DFT results

With r²SCAN, we obtain for CaPtGe2Si in I4mm an electrons per atom (filled shells, Pt 5d) of 9.0, a band centre from the Fermi level (filled shells, Pt 5d) of -4.36 eV, an electrons per atom (filled shells, Ge 4s) of 1.5, a band centre from the Fermi level (filled shells, Ge 4s) of -8.58 eV, an electrons per atom (filled shells, Ge 4p) of 2.9 and a band centre from the Fermi level (filled shells, Ge 4p) of -3.97 eV. With r2SCAN + SOC, we obtain for ordered Sb2Se2.625S0.375 in P-1 (remark: The undoped crystal's own electrons and holes change the coefficient by 10 μV/K or more up to 10¹⁸ per cm³ at 900 K, and the second set's often at heavier doping and lower temperature too. Those values hang on the gap, and on giving electrons and holes the same relaxation time. r2SCAN usually makes a gap too narrow) a undoped conductivity over relaxation time (best conducting, 600 K) of 0.00055 ×10¹⁸ per Ω m s, a undoped conductivity over relaxation time (best conducting, 900 K) of 0.030 ×10¹⁸ per Ω m s, a undoped conductivity over relaxation time (second, 600 K) of 0.00019 ×10¹⁸ per Ω m s, a undoped conductivity over relaxation time (second, 900 K) of 0.0097 ×10¹⁸ per Ω m s, a undoped conductivity over relaxation time (third, 600 K) of 4.7e-05 ×10¹⁸ per Ω m s and a undoped conductivity over relaxation time (third, 900 K) of 0.0025 ×10¹⁸ per Ω m s. Calculations on caesium hexafluoromanganate(IV) (Cs2MnF6) in Fm-3m with HSE yield an electronic permittivity of 2.16, a refractive index of 1.47, a birefringence of 0.000, a reflectance below the gap of 0.036 and an electronic polarisability of 11.9 Å³ per formula unit. Calculations on Sr3Tc2O7 in I4/mmm with r²SCAN yield an electron density of states mass of 7.3 m_e, an effective density of conduction states at 300 K of 5e+20 per cm³, a distance to the next conduction band of its spin of 0.00 eV, a hole mass of 1.7 m_e, a hole density of states mass of 4.5 m_e and an effective density of valence states at 300 K of 2.4e+20 per cm³. Calculations on C13H12O4 in P21 with r2SCAN+rVV10 shifted to the HSE06 gap yield an onset of direct absorption at 1 per μm of 4.03 eV, a calculated onset above band gap of 0.25 eV, an onset of direct absorption at 10 per μm of 4.83 eV, a direct absorption at 589 nm of 0.00 per μm and an efficiency of an ideal solar cell 0.5 μm thick by direct absorption of 0.0 %. Calculations on Ga4NP2As in P-4m2 with evGW@r2SCAN yield a calculated smallest direct gap of 1.148 eV. With r²SCAN, we obtain for Ca8CuAu2 in Cm a mean Bader basin volume (Ca) of 22.3 Å³, a mean Bader basin volume (Cu) of 56.1 Å³ and a mean Bader basin volume (Au) of 60.9 Å³. Calculations on Li2BeTiO4 in I-4 with r2SCAN shifted to the HSE06 gap yield a refractive index at 589 nm (across c) of 1.83 and a refractive index at 589 nm (along c) of 1.87.